Computed values

With PBEsol+DMFT, we obtain for RuPtAgAl3 in Amm2 an electronic specific-heat coefficient γ of 8.214 mJ/(mol K²). With PBEsol+DMFT, we obtain for orthorhombic Zr4CoGa3 in Pmm2, #25 an electronic specific-heat coefficient γ of 13.792 mJ/(mol K²). With PBEsol+DMFT, we obtain for monoclinic Sr2Fe2BiSbN in Cm, #8 (same cell size and shape as Sr2Fe2BiAsN) an electronic specific-heat coefficient γ of 21.840 mJ/(mol K²). With PBEsol+DMFT, we obtain for hexagonal Zr3Ti3Al2Si in P-62m, #189 an electronic specific-heat coefficient γ of 30.024 mJ/(mol K²). With PBEsol+DMFT, we obtain for triclinic Zr8OsRu in P-1, #2 ([001] axis strained uniaxially by -1.6%) an electronic specific-heat coefficient γ of 27.49 mJ/(mol K²). Calculations on trigonal NbTaS3Se in P3m1, #156 with PBEsol+DMFT yield an electronic specific-heat coefficient γ of 9.624 mJ/(mol K²). With PBEsol+DMFT, we obtain for SrCo2N2 in I4/mcm an electronic specific-heat coefficient γ of 2.610 mJ/(mol K²). With PBEsol+DMFT, we obtain for Zn2Co in C2/m an electronic specific-heat coefficient γ of 4.266 mJ/(mol K²). With PBEsol+DMFT, we obtain for YCrFeCoC in Pmmm (-4.5% biaxial strain in the (001) plane) an electronic specific-heat coefficient γ of 25.305 mJ/(mol K²). Calculations on tetragonal Ni3Ge in I4/mmm, #139 with PBEsol+DMFT yield an electronic specific-heat coefficient γ of 7.088 mJ/(mol K²). With PBEsol+DMFT, we obtain for cubic Ru3GaC in Pm-3m, #221 an electronic specific-heat coefficient γ of 19.275 mJ/(mol K²). Calculations on cubic TaRhCoZn in F-43m, #216 ((110) plane strained biaxially by +3.6%, remaining dimensions unchanged) with PBEsol+DMFT yield an electronic specific-heat coefficient γ of 15.704 mJ/(mol K²). Calculations on tetragonal SrPd2GeP in I4mm, #107 with PBEsol+DMFT yield an electronic specific-heat coefficient γ of 4.305 mJ/(mol K²). With PBEsol+DMFT, we obtain for A15 columbium (Nb) an electronic specific-heat coefficient γ of 3.612 mJ/(mol K²). Experiment gives Nb (bcc, Im-3m) a Sommerfeld coefficient of 7.8 mJ/(mol K²). Calculations on La4Ni8AgHgSb6 in I-42m with PBEsol+DMFT yield an electronic specific-heat coefficient γ of 25.18 mJ/(mol K²). With PBEsol+DMFT, we obtain for IrCo3Ni in R3m an electronic specific-heat coefficient γ of 60.15 mJ/(mol K²). With PBEsol+DMFT, we obtain for cubic TiAuZn2 (110) in Fm-3m, #225 (4.4 Å thick film) an electronic specific-heat coefficient γ of 15.004 mJ/(mol K²). With PBEsol+DMFT, we obtain for tetragonal molybdenum monoboride (MoB) (under 2 GPa) an electronic specific-heat coefficient γ of 1.616 mJ/(mol K²). Measurements on MoB (phase not stated) at ambient pressure find a Sommerfeld coefficient of 2.32 mJ/(mol K²). With PBEsol+DMFT, we obtain for rhombohedral Li4Co3IrTe8 in R-3m, #166 an electronic specific-heat coefficient γ of 14.32 mJ/(mol K²). With PBEsol+DMFT, we obtain for trigonal PbRu2O6 in P-31m, #162 (same cell size and shape as PbMn2O6) an electronic specific-heat coefficient γ of 31.644 mJ/(mol K²). Calculations on orthorhombic V2MoS8 in Cmm2, #35 (under 1 GPa) with PBEsol+DMFT yield an electronic specific-heat coefficient γ of 12.35 mJ/(mol K²). With PBEsol+DMFT, we obtain for orthorhombic LiMgLa2Ru2Si4 in C222, #21 an electronic specific-heat coefficient γ of 18.63 mJ/(mol K²). Calculations on Fe3PbSb2 in P-6m2 with PBEsol+DMFT yield an electronic specific-heat coefficient γ of 247.74 mJ/(mol K²). With PBEsol+DMFT, we obtain for the (100) surface of ZrMn2P2 in I4/mmm (5.7 Å film) an electronic specific-heat coefficient γ of 57.45 mJ/(mol K²).